First-principles data

NaGaSe2 in I-42d by r2SCAN+rVV10 -> total magnetic moment per formula unit 0.00 μ_B
GaRuO4 in I41md by HSE06 hybrid DFT -> magnetic moment 0.00 μB per formula unit
CsIr4GaAl2Ge in P4/nmm by r2SCAN+rVV10 -> net magnetisation 0.00 μB per formula unit
A15 Nb3Ir by MS2 -> net magnetisation 0.00 μB per formula unit
LaEuPd6Au4 in Immm by HISS (remark: another spin order may be lower) -> total magnetic moment per formula unit 7.02 μB
ThCr2Si2-type SrCo2P2 in I4/mmm by WC -> net moment per formula unit 0.63 μB
MnSeO3 in Pnma by r2SCAN+rVV10 -> magnetic moment 0.00 μB/formula unit
2H-CdI2 by r2SCAN+rVV10 -> net moment per formula unit 0.00 μB
Na3Cu2Fe2O8 in Pm by r2SCAN+U (remark: the magnetic order is undecided) -> net magnetisation 3.0 μB per formula unit
SrSn2Cl6 in Pnma by r2SCAN+rVV10 -> magnetic moment 0.00 μB per formula unit
GaAl2 in R-3m by r2SCAN meta-GGA -> magnetic moment 0.00 μB/formula unit
Sr2VO4Br in Pbcm by r2SCAN meta-GGA -> net moment per formula unit 0.00 μB
NaSrGaO3 in Pna21 by r2SCAN meta-GGA -> net magnetic moment 0.00 μB per formula unit
Zr2TcOs in P4/mmm by r2SCAN meta-GGA -> total magnetic moment 0.00 μB/formula unit
Ca3Fe4V6O24 in P-1 by r2SCAN+U -> net magnetic moment 0.00 μB per formula unit
SrSn2Br2F4 in I4/mmm by r2SCAN+rVV10 -> net magnetisation 0.00 μB per formula unit
MnPt3 in P63/mmc by r2SCAN meta-GGA -> net moment 4.34 μB/formula unit
Cu4O3 in I41/amd by r2SCAN0 (remark: in its own antiferromagnetic order) -> total spin moment 0.00 μB per formula unit
MnFe5CoGe in Pm by GGA-PBEsol (remark: another spin order may be lower) -> total magnetic moment per formula unit 14.09 μ_B
MnTl2SnPo4 in I-42m by r2SCAN+rVV10 -> net magnetic moment 0.00 μB per formula unit
HgTa4O11 in Ima2 by r2SCANh -> total spin moment per formula unit 0.00 μB
Mn2GeI6 in C2/m by optB88-vdW+U (remark: another spin order may be lower) -> total magnetic moment 10.00 μB/formula unit
MnCoNi3Be2Si in P-4m2 by r2SCAN meta-GGA -> total magnetic moment 0.00 μB per formula unit
CsLaNi4P4 in P4/nmm by r2SCAN meta-GGA -> net magnetisation 0.00 μB per formula unit
AlSi2Bi in C2/m by r2SCAN+rVV10 -> total spin moment 0.00 μB/formula unit
Mn3Fe3Co2Ni2 in P4mm by SOGGA (remark: doubtful; another spin order may be lower) -> magnetic moment 8.55 μB per formula unit
Li7Zn5Ge3 in P-43m by r2SCAN meta-GGA -> total spin moment per formula unit 0.00 μB
Ni7Pt in P4/mmm by GGA-PBEsol (remark: another spin order may be lower) -> net moment 4.72 μB/formula unit
BaFeNiP2O8 in R3 by GAM (remark: another spin order may be lower) -> net magnetisation 6.00 μB per formula unit
AlZr3N2 in P63/mmc by r2SCAN meta-GGA -> magnetic moment per formula unit 0.00 μB
ZrV2O6 in I4/mmm by r2SCAN+U -> magnetic moment 0.00 μB/formula unit
Fe2Pt in P-3m1 by r2SCAN meta-GGA (remark: another spin order may be lower) -> total magnetic moment per formula unit 6.63 μB